DFT results

CaCO3 (P21); r²SCAN (remark: has imaginary modes); most imaginary phonon frequency -49 cm-1; highest phonon frequency 1578 cm-1; highest longitudinal phonon frequency at gamma 1578 cm-1
KCl2 (C2/m); r2SCAN+rVV10; calculated band gap 2.9 eV
Tl2Zr3OF12 (R-3m), (10-14) surface, top layer half a layer of F, then half a layer of F and F, from the bulk band edges; r²SCAN; surface ionization energy 7.9 eV
Ba3ThF10 (Cmcm); r²SCAN; electrons per atom (filled shells, Ba 5p) 5.9; band centre from the valence band top (filled shells, Ba 5p) -8.53 eV; electrons per atom (filled shells, Th 6d) 1.2; band centre from the valence band top (filled shells, Th 6d) -2.33 eV; electrons per atom (filled shells, Th 5f) 0.6; band centre from the valence band top (filled shells, Th 5f) -1.46 eV
tetragonal Sr2FeMoO6 (I4/m); r2SCAN+U; mean Bader basin volume (Sr) 15.7 Å³; mean Bader basin volume (Fe) 7.4 Å³; mean Bader basin volume (Mo) 9.0 Å³; mean Bader basin volume (O) 12.6 Å³
PtGaSb (F-43m); r²SCAN; interband ε2 (0.5 eV) 37; interband ε2 (0.75 eV) 27; interband ε2 (1 eV) 25; interband ε2 (1.25 eV) 20; interband ε2 (1.5 eV) 15; interband ε2 (2 eV) 16
BaCa2Bi2 (P-3m1), holes in the valence band; r2SCAN + SOC (remark: The undoped crystal's own electrons and holes change the coefficient by 10 μV/K or more up to 10¹⁸ per cm³ at 900 K, and the second set's often at heavier doping and lower temperature too. Those values hang on the gap, and on giving electrons and holes the same relaxation time. r2SCAN usually makes a gap too narrow. HSE06 gives these bands a gap of 1.18 eV); highest power factor over relaxation time (with a coefficient of at least 100 microvolt per K, 300 K) 6.1 ×10¹⁰ W/(m K² s)
PrIrP (I41md), (101) surface, ending in Pr over P; r²SCAN; work function 2.5 eV
Y4AuTe (Pnma); r²SCAN; electrons per atom (filled shells, Y 4d) 2.1; band centre from the Fermi level (filled shells, Y 4d) -1.70 eV; electrons per atom (filled shells, Au 5d) 9.5; band centre from the Fermi level (filled shells, Au 5d) -5.29 eV; electrons per atom (filled shells, Te 5s) 1.6; band centre from the Fermi level (filled shells, Te 5s) -12.51 eV
SrZn3S4 (I-42m); r2SCAN+rVV10; density 4.10 g/cm³; cohesive energy 3.60 eV/atom
CaLaPt2P2 (P-6m2); r²SCAN; bulk modulus 107 GPa
Sc6Pd2In (Immm); r²SCAN; absorption of a small sphere in water (400 to 700 nm) 22 μm²/μm³; absorption of a small sphere in water (700 to 1350 nm) 5.2 μm²/μm³
YAl3O6 (C2/c); r2SCAN shifted to the HSE06 gap; refractive index at 589 nm (at 16° from a) 1.76; refractive index at 589 nm (along b) 1.77; refractive index at 589 nm (at 30° from c) 1.80
K2Zn(H2P2O7)2·2H2O (P-1), O(i); r2SCAN with HSE06 band edges; transition level above valence band (+2/+1) 0.90 eV; transition level below conduction band (+2/+1) 6.23 eV; transition level above valence band (+1/0) 1.88 eV; transition level below conduction band (+1/0) 5.25 eV; transition level above valence band (0/-1) 2.89 eV; transition level below conduction band (0/-1) 4.24 eV
ilmenite NaBiO3 (R-3), using the r²SCAN-relaxed structure; HISS; calculated band gap 3.2 eV [lab value: band gap = 2.62 eV]
ordered SrBr1.6Cl0.4 (P4/n); r2SCAN+rVV10; elastic constant (C16) 1.2 GPa
CuAlSnSe4 (I-4); r2SCAN+rVV10; density 5.07 g/cm³; energy above competing phases 11 meV/atom; cohesive energy 3.76 eV/atom
C26H28N4O10 (P-1); r2SCAN+rVV10 shifted to the HSE06 gap; refractive index at 589 nm (at 53° from a) 1.60; refractive index at 589 nm (at 42° from a) 1.94; refractive index at 589 nm (at 36° from b) 2.16
C15 TaV2; TPSS (remark: doubtful: it includes the strain energy of another functional's geometry); energy of formation -0.1 eV per atom
Ca5Fe6O14 (Cm), (100) surface; r²SCAN (remark: may be polar); surface energy 0.9 J/m²
Mg3TiPt12 (P4/mmm); r²SCAN; mean Bader charge (Mg) 1.66 e; mean Bader charge (Ti) 1.70 e; mean Bader charge (Pt) -0.56 e
ScIrGe (Pnma); r2SCAN + SOC (remark: The undoped crystal's own electrons and holes change the coefficient by 10 μV/K or more up to 10²¹ per cm³ at 300 K, up to 10²¹ at 600 K and up to 10²¹ at 900 K, and the second set's often at heavier doping and lower temperature too. Those values, of which some even have their sign reversed, hang on the overlap, and on giving electrons and holes the same relaxation time. HSE06 gives these bands no gap); undoped conductivity over relaxation time (c, 300 K) 74 ×10¹⁸ per Ω m s; undoped conductivity over relaxation time (c, 600 K) 75 ×10¹⁸ per Ω m s; undoped conductivity over relaxation time (c, 900 K) 78 ×10¹⁸ per Ω m s
Ti6FeGe2 (P-62m); r²SCAN (remark: With all its spins parallel, the crystal lies 5.7 meV per spin above this order in r2SCAN, which is far less than in the model. So its spins don't follow the model, and none of these values can be relied on); Curie Weiss temperature -148 K
SrSiF6 (R-3); r²SCAN; energy of formation -3.8 eV per atom